Crystal; Space group; System; Theory; Remark; Result
GaCl3; P-1; at 3 GPa; r²SCAN+D3(BJ); doubtful; lowest optical phonon at the zone centre (negative if imaginary) 47.97 cm⁻¹
MgInBi; F-43m, #216; -; DFT (PBEsol); -; lowest optical phonon at the zone centre (negative if imaginary) 64.35 cm⁻¹
ZrNi₅; Cmmm, #65; ε_[010] = +1.6%, uniaxial; r2SCAN meta-GGA; -; lowest optical phonon at the zone centre (negative if imaginary) 136.4 cm⁻¹
NbMo₂CrO₆; R3, #146; -; DFT (PBEsol); doubtful; lowest optical phonon at the zone centre (negative if imaginary) 175.1 cm⁻¹
Zr₇Cr; Cmmm, #65; -; SevenNet-0 (machine-learned potential); -; lowest optical phonon at the zone centre (negative if imaginary) 31.77 cm⁻¹
D019 Ni₃In; -; ε_[1-100] = -0.8%, uniaxial; PET-OMat-S (machine-learned potential); -; lowest optical phonon at the zone centre (negative if imaginary) 80.34 cm⁻¹
Hg₄SSeTe₂; I-42m, #121; uniaxial ε_[110] = +2.4%, ε⊥ = 0; PET-OMat-S+D3(BJ) (machine-learned potential); -; lowest optical phonon at the zone centre (negative if imaginary) 14.63 cm⁻¹
ZrSi₂; Cmcm, #63; -3% biaxial strain parallel to (001), zero out-of-plane strain; DFT (PBEsol); -; lowest optical phonon at the zone centre (negative if imaginary) 175.3 cm⁻¹
Cd₂HgZn₃S₆; P3m1, #156; -1% isotropic strain within the (10-10) plane; r2SCAN meta-GGA; -; lowest optical phonon at the zone centre (negative if imaginary) 21.58 cm⁻¹
Sr2SnO4; Cmce; -2% biaxial strain in the (100) plane; MACE-MPA-0+D3(BJ) (machine-learned potential); -; lowest optical phonon at the zone centre (negative if imaginary) -42.80 cm⁻¹
RuBr3; C2/m; -; r²SCAN+rVV10; -; lowest optical phonon at the zone centre (negative if imaginary) 66.12 cm⁻¹
Pd₂AuIn₄; C2/m, #12; applied [010]–[001] shear of +4.5%; r2SCAN meta-GGA; doubtful: the k-mesh, or the interpolation on it, may be too coarse; lowest optical phonon at the zone centre (negative if imaginary) 60.57 cm⁻¹
CaHOF; R3m, #160; +0.8% isotropic strain within the (0001) plane; SevenNet-l3i5 (machine-learned potential); -; lowest optical phonon at the zone centre (negative if imaginary) 221.0 cm⁻¹
Nb2GaSb3; P-4m2; -; r2SCAN meta-GGA; -; lowest optical phonon at the zone centre (negative if imaginary) 90.54 cm⁻¹
Cs₂TeBr₄I₂; C2/m, #12; -; DFT (PBEsol); doubtful: it relaxed to a cell whose proportions differ from the given one's by over 8%; "lowest optical phonon at the zone centre (negative if imaginary) 14.42 cm⁻¹; mean electronic relative permittivity 4.800; long-wavelength refractive index (mean over directions) 2.191"
Pd₃Ag₈; C2/m, #12; -; EAM (force field); -; lowest optical phonon at the zone centre (negative if imaginary) 54.41 cm⁻¹
chi-WCo₃; -; -3% biaxial strain parallel to (0001), zero out-of-plane strain; PET-OMat-S (machine-learned potential); -; lowest optical phonon at the zone centre (negative if imaginary) 119.1 cm⁻¹
AgAl₅; P-3m1, #164; -; EAM (force field); -; lowest optical phonon at the zone centre (negative if imaginary) 50.21 cm⁻¹
Ag2CaPbBr6; R3; -; vdW-DF; -; lowest optical phonon at the zone centre (negative if imaginary) 30.38 cm⁻¹
Na₂PbHgCl₆; R3, #146; ε_[1-100] = +0.75%, uniaxial; DFT (PBEsol); -; "lowest optical phonon at the zone centre (negative if imaginary) 50.39 cm⁻¹; mean electronic relative permittivity 3.886; long-wavelength refractive index (mean over directions) 1.971"
Ba₂N₂Te; C2/m, #12; -; MACE-MPA-0 (machine-learned potential); -; lowest optical phonon at the zone centre (negative if imaginary) 62.55 cm⁻¹
Ni9InSb2; P-3m1; -; MACE-MPA-0 (machine-learned potential); -; lowest optical phonon at the zone centre (negative if imaginary) 89.95 cm⁻¹
Ti₂Pt₂Ni₂InAl; P-4m2, #115; -; DFT (PBEsol); -; lowest optical phonon at the zone centre (negative if imaginary) 63.39 cm⁻¹
Cs₂RbTlCl₄; I4/mmm, #139; ε_[001] = +2%, uniaxial; r2SCAN meta-GGA; -; lowest optical phonon at the zone centre (negative if imaginary) -48.29 cm⁻¹
BaPdO3; P63mc; -; DFT (PBEsol); -; "lowest optical phonon at the zone centre (negative if imaginary) 82.31 cm⁻¹; mean electronic relative permittivity 5.710; long-wavelength refractive index (mean over directions) 2.389"
Ta₅Pd₂; I4/mmm, #139; +0.8% isotropic strain within the (001) plane; EAM (force field); -; lowest optical phonon at the zone centre (negative if imaginary) 60.95 cm⁻¹
Cd₂GeS₄; I-42m, #121; -; DFT (PBEsol); -; lowest optical phonon at the zone centre (negative if imaginary) 64.58 cm⁻¹
BaSrHf₂O₆; Imm2, #44; -; r2SCAN meta-GGA; doubtful: two programs disagree under PBEsol; lowest optical phonon at the zone centre (negative if imaginary) 23.98 cm⁻¹
MnRuCo3Ni3; Amm2; -; PET-OMat-S (machine-learned potential); -; lowest optical phonon at the zone centre (negative if imaginary) 118.5 cm⁻¹
ordered In₀.₈Ga₀.₂As; I-4m2, #119; -; DFT (PBEsol); -; lowest optical phonon at the zone centre (negative if imaginary) 42.22 cm⁻¹
CuAgGa2Br8; C2; at 6 GPa; r²SCAN+D3(BJ); -; "lowest optical phonon at the zone centre (negative if imaginary) 30.28 cm⁻¹; mean electronic relative permittivity 4.345; long-wavelength refractive index (mean over directions) 2.084"
MnRh₄; I4/m, #87; -; DFT (PBEsol); not the ground state; lowest optical phonon at the zone centre (negative if imaginary) 155.9 cm⁻¹